Q: What does G₀W₀@HSE06 give for Cl<sub>12</sub>CsGa<sub>3</sub>Te<sub>8</sub> in Pm (start: HSE06)?
A: The minimum direct energy gap E<sub>g</sub> from HSE06-based G₀W₀ is 2.34 eV and the minimum direct gap minus fundamental gap (G0W0 on HSE06) is 0.12 eV.